Crystal & Symmetry & System & Functional & V/N [Å3/atom] \\
\hline
AlScN₂ & No. 141 & -1.5% biaxial strain in the (110) plane & hybrid DFT (HSE06) & 9.7 \\